DFT results

- orthorhombic FeZn3Cr8O16 (iron zinc chromium oxide) (Pmm2): PBE+U unit cell volume 306.0 Å³, number of formula units Z 1
- half-Heusler MgAgAs: DFT-r2SCAN unit cell volume (Z = 4) 247.3 Å³, volume per atom 20.61 Å³
- PdCu7 (Fm-3m): GFN1-xTB (tight binding) unit cell volume 445.6 Å³, number of formula units Z 4
- orthorhombic CaB2S4 (Cccm): PET-OMat-S (machine-learned potential) unit cell volume 513.0 Å³, number of atoms in the cell 28
- monoclinic CaP2 (calcium phosphide) (P2_1/c): DFT-r2SCAN unit cell volume (18 atoms) 396.9 Å³
- SnBr2 (Pnma): vdW-DF-cx unit cell volume (12 atoms) 354.4 Å³
- perovskite RbMnF3: r²SCAN+D4 unit cell volume (Z = 1) 75.50 Å³
- tetragonal intermetallic HfHg6 (P4/mmm): DFT-r2SCAN unit cell volume (7 atoms) 160.9 Å³, volume per atom 22.99 Å³
- rock-salt MgSe: DFT-PBEsol unit cell volume 161.7 Å³, number of atoms in the cell 8
- orthorhombic Ti2TaMoPt4Al8 (Fmm2): DFT-PBEsol unit cell volume 984.6 Å³, number of atoms in the cell 64
- tetragonal intermetallic InBi (P4/nmm): DFT-PBEsol unit cell volume 116.8 Å³, number of formula units Z 2
- tetragonal intermetallic Ti3NbFe2 (P4/mmm): HISS unit cell volume (Z = 1) 85.40 Å³
- cubic Sr2MnTiO6 (strontium manganese titanium oxide) (Fm-3m): r²SCAN+U unit cell volume 456.8 Å³, number of atoms in the cell 40
- triclinic RbLiI2Br6 (P1): r²SCAN+rVV10 unit cell volume 352.5 Å³, number of formula units Z 1
- LiGe3P3 (I4/m): r²SCAN+rVV10 unit cell volume 1299 Å³, number of formula units Z 8
- monoclinic intermetallic Fe6Pd (C2/m): DFT-r2SCAN unit cell volume 346.1 Å³, number of atoms in the cell 28, volume per atom 12.36 Å³
- hexagonal V2InC (vanadium indium carbide) (P6_3/mmc): rMS-RPBEl unit cell volume 106.6 Å³, number of formula units Z 2
- orthorhombic Ti3Ta2VN6 (titanium tantalum vanadium nitride) (Amm2): rev-vdW-DF2 unit cell volume (Z = 2) 232.5 Å³, volume per atom 9.688 Å³
- CoNiFe14N4 (I4/mmm): DFT-PBE unit cell volume 430.8 Å³, number of atoms in the cell 40
- tetragonal Cs2AuTlI6 (cesium gold thallium iodide) (P4/mmm): DFT-r2SCAN unit cell volume (Z = 1) 438.1 Å³
- half-Heusler TiNiGe: DFT-PBE unit cell volume (12 atoms) 181.8 Å³, volume per atom 15.15 Å³
- triclinic MnSiAs2O6 (P-1): r²SCAN+U unit cell volume (Z = 8) 1236 Å³, volume per atom 15.45 Å³
- Sn2GeSi (R3m): revPBE unit cell volume (hexagonal axes) 355.5 Å³, number of atoms in the cell 12, volume per atom 29.63 Å³
- KSc3Hf2N6 (P-3m1): DFT-r2SCAN unit cell volume 151.1 Å³, number of formula units Z 1, volume per atom 12.59 Å³
- Cs2TlNiO4 (Aem2): r²SCAN+U unit cell volume 675.8 Å³, number of atoms in the cell 32
- BaSrPdAl (R3m): DFT-HSE06 unit cell volume (hexagonal axes) 445.6 Å³, number of formula units Z 3
- tetragonal LiMgNiScO4 (P4/mmm): r²SCAN+U unit cell volume (16 atoms) 150.9 Å³, volume per atom 9.430 Å³
- tetragonal intermetallic PdNiCuIn (I-4m2): DFT-r2SCAN unit cell volume 113.1 Å³, number of atoms in the cell 8
- L12 LaTl3 (Pm-3m): WC unit cell volume (Z = 1) 110.0 Å³, volume per atom 27.51 Å³
- monoclinic KTlO (potassium thallium oxide) (C2/m): WC unit cell volume 279.8 Å³, number of formula units Z 4
- Ca3Sn2PbTe6 (C2/m): DFT-r2SCAN unit cell volume 791.4 Å³, number of formula units Z 2
- rhombohedral TiFe3O6 (titanium iron oxide) (R3): CHGNet 0.3.0 (machine-learned potential) unit cell volume (hexagonal axes) 321.4 Å³, number of formula units Z 3